Simulation summary

When tetragonal Ba5Si2As (I4/mcm, No. 140) is calculated with r2SCAN, the number of electrons per f.u. not assigned to any atom is 0.17.
When hexagonal Mg3Ru2Ga3 (P-62m, No. 189) is calculated with r2SCAN, the number of electrons per f.u. not assigned to any atom is 0.39.
When tetragonal Sc4Zr (I4/m, No. 87) is calculated with r2SCAN, the number of electrons per f.u. not assigned to any atom is 0.04.